Simulation summary

Formula & Symmetry & Functional & Result \\
\hline
K3BrI2 & P4/mmm & GGA-PBEsol & volume of the unit cell 212.8 Å³; number of formula units Z 1 \\
MgSbS2I & C2/m & GGA-PBEsol & volume of the unit cell 487.4 Å³; number of atoms in the cell 20 \\
PbHgSeTe & R3m & PET-OMat-S (machine-learned potential) & volume of the unit cell (hexagonal axes, Z = 3) 360.4 Å³ \\
Ag2PbO2 & C2/c & GGA-PBE & volume of the unit cell 373.5 Å³; number of atoms in the cell 20 \\